{"compound": "AgIn3As2S2", "space_group": "P-4m2, tetragonal", "method": "r²SCAN+rVV10", "unit cell volume (Z = 1) [Å³]": 209.2}
{"compound": "wurtzite CdTe", "space_group": "P6_3mc, hexagonal", "method": "PET-OMat-S (machine-learned potential)", "unit cell volume [Å³]": 145.5, "number of formula units Z": 2}
{"compound": "chalcopyrite CdGeAs2", "method": "SevenNet-0 (machine-learned potential)", "unit cell volume (Z = 4) [Å³]": 422.6, "volume per atom [Å³]": 26.41}
{"compound": "Pt5Au", "space_group": "P4/mmm, tetragonal", "method": "optB88-vdW", "unit cell volume (Z = 1) [Å³]": 96.65}